Simulation summary

rev-vdW-DF2 run on Sn3Cl4Br2 (P-3m1) finished: cell volume (Z = 1) = 279.4 Å³, volume per atom = 31.05 Å³
PET-MAD-S 1.6 (machine-learned potential) run on Rb2SnBrClI4 (No. 107) finished: cell volume (18 atoms) = 713.2 Å³, volume per atom = 39.62 Å³